Calculated properties

Compound, Symmetry, Theory, Result
LiMg₅NiCrO₈, #71, r2SCAN+rVV10, density 4.25 g/cm³; energy above competing phases 43 meV/atom; cohesive energy 5.26 eV/atom
Ba₃FeO₅, #72, r2SCAN+U, density 5.83 g/cm³; energy above competing phases 12 meV/atom
CrV₂F₆, #14, r2SCAN+U+rVV10, density 4.00 g/cm³; energy above competing phases 26 meV/atom
LaAu₃Al₂, #191, PBE, density 10.59 g/cm³; cohesive energy 3.98 eV/atom; states at Fermi level 0.50 per eV per atom
MnNiP, #62, PBE, density 7.04 g/cm³; energy above competing phases -29 meV/atom; cohesive energy 4.60 eV/atom; states at Fermi level 0.41 per eV per atom
Ca₂FeTcO₆, #14, r2SCAN, density 4.85 g/cm³; energy above competing phases -11 meV/atom; cohesive energy 5.60 eV/atom; states at Fermi level 0.37 per eV per atom
Be₇Se₂Br₁₀, #1, PBE, density 3.31 g/cm³; energy above competing phases 35 meV/atom; cohesive energy 3.33 eV/atom
ScCuC, #216, r2SCAN, density 5.40 g/cm³; energy above competing phases 187 meV/atom; cohesive energy 5.40 eV/atom